When LaCu2AsP (I4mm) is calculated with SCAN, the formation energy is -0.79 eV per atom.
We ran GGA-PBEsol on MgGeAs2 (I-42d) (biaxially strained by -1.2% in the (100) plane) and found that its volume is 24.4 Å³ per atom.
We ran r²SCAN+rVV10 on 1T-PtS2 (at T = 600 K) and found that its frequency below which heat is carried (50%) is 90 cm-1 and its frequency below which heat is carried (90%) is 141 cm-1.
We ran r²SCAN on Ni3Pt (P6_3/mmc) (at the lattice parameters of Ni3Fe) and found that its magnetic moment is 0.65 μB per atom. Measurements on unstrained Ni0.75Pt0.25 (alloy) find a saturation moment per atom of 0.44 μB.
When an I-42d ZnSiAs2(110)/P-4m2 AlInP2(100) [zincblende (110)] stack, lattice match 2 is calculated with r²SCAN+rVV10 with HSE06 band edges (remark: not checked against measurements), the valence offset (film less substrate) is 0.57 eV and the conduction offset (film less substrate) is 0.08 eV.
When BaMgZnAl2 (Imm2) is calculated with r²SCAN, the states at the Fermi level per eV per atom of its element (Ba 5d) is 0.67, the states at the Fermi level per eV per atom of its element (Zn 3d) is 0.009 and the states at the Fermi level per eV per atom of its element (Al 3p) is 0.43.
We ran r²SCAN on V4WMo5 (P4/mmm) and found that its plasma frequency is 6.99 eV, its rms Fermi velocity is 7.21 ×10⁵ m/s, its resistivity times mean free path is 7.82 ×10⁻¹⁶ Ω m², its lowest plasma frequency is 6.42 eV, its highest plasma frequency is 7.26 eV and its resistivity times mean free path along best axis is 7.22 ×10⁻¹⁶ Ω m².
When interstitial Cl in Ca3AsCl3 (Pm-3m) is calculated with r²SCAN+rVV10 with HSE06 band edges (remark: further charges may be stable), the unpaired electrons (charge 0) is 1 and the unpaired electrons (charge -1) is 0.00.
We ran HSE06 on Nb2SiS10 (P21212) and found that its sizes of the largest moments within atomic spheres (Nb) is 0.29 μB.
When Mg3MnPd12 (P4/mmm) is calculated with r²SCAN, the field gradient Vzz (Mn) is -0.27 ×10²¹ V/m², the field gradient's asymmetry (Mn) is 0.00, the quadrupole coupling size (Mn) is 2.18 MHz and the highest NQR line (Mn) is 0.654 MHz.
When CsCd4P3 (P4/mmm) is calculated with r²SCAN+rVV10, the mean phonon frequency (Cs) is 51 cm-1, the mean phonon frequency (Cd) is 91 cm-1 and the mean phonon frequency (P) is 221 cm-1.
When Pmc21 AlGaN2(100) on P63mc MoN(11-20) is calculated with r²SCAN+rVV10 (remark: an idealized interface; this method failed its lab check), the inverse interface capacitance with frozen ions is 0.2 m²/F and the added equivalent oxide thickness with frozen ions is 0.1 Å.